First-principles data

| Crystal | Symmetry | Case | Method | Result |
|---|---|---|---|---|
| tetragonal zirconium(IV) silicate | No. 141 | N_O | HSE06 | 0–0 transition energy for electron capture starting from charge state 0 3.96 eV; lattice reorganization energy λ (e⁻ capture, initial q = 0) 1.33 eV; mean phonon energy Eph for capture of an electron by the 0 charge state 71 meV; lower bound to the Huang-Rhys S factor for electron capture at a centre in charge state 0 18.9; classical barrier for nonradiative electron capture in the 0 charge state 1.29 eV; emission maximum assuming radiative electron capture by a center of charge 0 2.63 eV |
| rhombohedral Bi2GeTe4 (0001) on an orthorhombic Cd2GeAs4 (100) substrate | - | - | r²SCAN+rVV10 | interface separation energy 0.34 J m-2; shortest film–substrate distance 2.72 Å |
| orthorhombic NbMoRhAl5 | No. 25 | - | PBEsol | compression modulus 154 GPa |
| tetragonal BaScAs | No. 129 | - | r²SCAN+rVV10 | volume-normalized absorption cross section of a small nanosphere in water (400–700 nm) 14 μm²/μm³; volume-normalized absorption cross section of a small nanosphere in water (700–1350 nm) 11 μm²/μm³ |